DFT results

With LDA, we obtain for tetragonal strontium metatantalate (P4/mmm, No. 123) (+2% biaxial strain in the (001) plane) a computed smallest direct gap of 2.618 eV. In experiments on unstrained SrTa2O6 (orthorhombic, Pnma), the band gap is 4.4 eV.
With r²SCAN, we obtain for Ag2ClBr (Fmm2) a computed smallest direct gap of 1.743 eV.
Calculations on rhombohedral GaInSSe (R3m, No. 160) (+1.6% biaxial strain in the (0001) plane, other dimensions held) with GW (G0W0@r2SCAN) yield a computed smallest direct gap of 1.492 eV.
With DD-r2SCANH+SOC, we obtain for hexagonal BaOSeZn (P63mc, No. 186) a computed smallest direct gap of 3.667 eV.
With DSH, we obtain for PbAs2O2F8 (P-1) a computed smallest direct gap of 7.531 eV.
With HSE12, we obtain for the (010) surface plane of monoclinic AlAsGa2Se3 (Cm, No. 8) (9.7 Å film) (remark: doubtful: the cell's symmetry or starting geometry may have kept it from a lower structure) a computed smallest direct gap of 2.241 eV.
Calculations on orthorhombic ordered Sn0.75Si0.25O2 (Immm, No. 71) with AM05 yield a computed smallest direct gap of 1.582 eV.
With HISS+SOC, we obtain for trigonal ordered CdSe0.5Te0.5 (P3m1, No. 156) a computed smallest direct gap of 1.010 eV.
Calculations on rhombohedral thallium bismuth sulfide (R-3m, No. 166) with rev-vdW-DF2 yield a computed smallest direct gap of 0.373 eV. Experimentally, it has a band gap of 0.4 eV.
With r2SCANh, we obtain for tetragonal As4Ge2HgMg (I-4, No. 82) (+1.2% uniaxial strain along [001]) a computed smallest direct gap of 0.806 eV, an energy relative to the unstrained cell of 0.558 meV/atom and a uniaxial stress, positive in tension of 0.611 GPa.
With SOGGA11-X, we obtain for InAl2Bi3 (Imm2) (on the lattice of InAl2Sb3) a computed smallest direct gap of 1.518 eV.
With DD-RSH-CAM, we obtain for BaTiP2S8 (P-3) (+1.5% biaxial strain in the (0001) plane) a computed smallest direct gap of 1.923 eV.
With TM, we obtain for the (010) surface plane of orthorhombic AsFrLi2 (Pmmn, No. 59) (17.6 Å film) a computed smallest direct gap of 0.546 eV.
With DD-r2SCANH, we obtain for rhombohedral HgI4Mg2 (R-3m, No. 166) a computed smallest direct gap of 4.664 eV.
Calculations on trigonal O6PtSrTe (P312, No. 149) (-4.5% biaxial strain in the (0001) plane, other dimensions held) with r2SCANh+SOC yield a computed smallest direct gap of 4.164 eV.
With vdW-DF-cx, we obtain for tetragonal BaO9Sr2Ti3 (P4/mmm, No. 123) (+1% biaxial strain in the (100) plane) a computed smallest direct gap of 2.030 eV.